Crystal & Space group & Case & Theory & Remark & E$_{vac}$ − E$_F$ [eV] \\
\hline
V$_3$SnC(310) slab & Pm$\bar{3}$m, #221 & - & r²SCAN & - & 4.1 \\
YZr$_3$(0001) slab & P6$_3$/mmc, #194 & film 7.8 angstroms in thickness & PBEsol & - & 4.0 \\
MnGa3 & P42/mnm & (100) surface, ending in 2 Ga over Mn & r²SCAN & - & 4.1 \\
Pd$_2$In$_2$Ga(01$\bar{1}$1) slab & P$\bar{3}$m1, #164 & - & r²SCAN & - & 4.3 \\
ScC(210) slab & Pnma, #62 & terminated by C over Sc & r²SCAN & - & 3.5 \\
PuIr$_2$Si$_2$(100) slab & P4/nmm, #129 & film 8.2 angstroms in thickness & r²SCAN & not the ground state & 4.2 \\
Co3Al2B2 & P2/m & (013) surface & r²SCAN & - & 4.8 \\
CoCuSb$_2$(01$\bar{1}$1) slab & P$\bar{3}$m1, #164 & - & r²SCAN & - & 4.5 \\